Task: estimate the PBEsol result for CsLuCdBr6 (P312).
Answer: lowest optical phonon frequency at Γ (imaginary shown as negative) 29.58 cm-1, mean high-frequency relative permittivity 3.109, n_∞ (orientational average) 1.763 and signed birefringence (n_ε − n_ω) -0.144

Q: What does PBEsol give for YAgP (P-6m2) (remark: without LO-TO splitting)?
A: The highest Γ-point phonon frequency is 318 cm-1.

Q: What does r²SCAN give for NaZnAl2N3 (Pmn2_1)?
A: The theoretical density is 3.70 g/cc, the E_hull (compound itself excluded from the hull) is 110 meV/atom and the cohesion energy is 4.32 eV/atom.

Task: estimate the r²SCAN shifted to the HSE06 gap result for Sr3ScRhO6 (R-3c).
Answer: refractive index at 589 nm (E ⊥ c) 2.04 and c-axis refractive index at 589 nm 2.20

Q: What does r²SCAN give for Y3Ni2Au (P4/mmm)?
A: The unscreened free-carrier plasma energy ħω_p is 5.51 eV, the lowest of the three principal unscreened plasma energies is 5.02 eV, the ħω of the lowest plasmon is 12.18 eV, the −Re(ε)/Im(ε) at a wavelength of 633 nm is 0.23, the fraction of incident sunlight absorbed by an opaque specimen is 41 % and the T_lum (film thickness 10 nm) is 44 %.

Task: estimate the r²SCAN result for Ca6Ag5Bi (Immm).
Answer: density of states at the Fermi level 0.47 per eV per atom

Task: estimate the r²SCAN result for MgAu2In (Pm).
Answer: R at λ = 450 nm 73 %, R at λ = 550 nm 74 %, R at λ = 633 nm 72 % and R at λ = 650 nm 72 %

Task: estimate the r²SCAN and r²SCAN+rVV10 result for SrLaAuSeS2 (Cmcm).
Answer: clamped-ion dielectric permittivity ε(∞) 6.47, phonon contribution to the static permittivity 10.5, refractive index (RI) 2.54, double refraction 0.203, electronic zero-frequency reflectivity R(0) 0.190 and optical polarizability 23.6 Å³ per formula unit

Q: What does r²SCAN+rVV10 give for the (110) facet of Ti2Si2O7 (C2/m)?
A: The surface energy per unit area is 0.94 J m⁻².

Q: What does r²SCAN give for La5Ag2Si2 (Cmce)?
A: The La 5d electron count per atom (filled states) is 2.2, the centre of gravity of the occupied La 5d states with respect to the Fermi energy is -1.53 eV, the La 4f electron count per atom (filled states) is 0.1, the centre of gravity of the occupied La 4f states with respect to the Fermi energy is -1.35 eV, the Ag 4d electron count per atom (filled states) is 9.7 and the centre of gravity of the occupied Ag 4d states with respect to the Fermi energy is -5.09 eV.

Task: estimate the r²SCAN result for TbNiGe3 (Cmmm).
Answer: partial DOS of Tb 5d states at E_F per eV and Tb atom 0.42, partial DOS of Ni 3d states at E_F per eV and Ni atom 0.29, partial DOS of Ge 4s states at E_F per eV and Ge atom 0.020 and partial DOS of Ge 4p states at E_F per eV and Ge atom 0.14

Task: estimate the r²SCAN+rVV10 result for Rb3Ag2CaBr9 (P-3m1).
Answer: Rb 4p electron count per atom (filled states) 6.0, centre of gravity of the occupied Rb 4p states with respect to the Fermi energy -10.04 eV, Ag 4d electron count per atom (filled states) 9.6, centre of gravity of the occupied Ag 4d states with respect to the Fermi energy -3.77 eV, Br 4p electron count per atom (filled states) 5.6 and centre of gravity of the occupied Br 4p states with respect to the Fermi energy -1.95 eV

Task: estimate the r²SCAN+rVV10 result for La4BiTe3 (Cmmm).
Answer: colour parameter L* 56, a* 2, CIELAB yellow-blue coordinate b* -6 and colour coordinate C* (CIELAB) 6

Q: What does r²SCAN+rVV10 give for GaPoCl (Pnnm)?
A: The mean net atomic charge of Ga from Bader analysis is 0.76 e, the mean net atomic charge of Po from Bader analysis is -0.12 e and the mean net atomic charge of Cl from Bader analysis is -0.65 e.

Task: estimate the r²SCAN result for Hf4NbSn3 (I4/mcm).
Answer: colour parameter L* 72, a* 1, CIELAB yellow-blue coordinate b* -3 and colour coordinate C* (CIELAB) 3

Task: estimate the r²SCAN result for Sr2Ag6P5 (I4/mmm).
Answer: density of states at the Fermi level 0.19 per eV per atom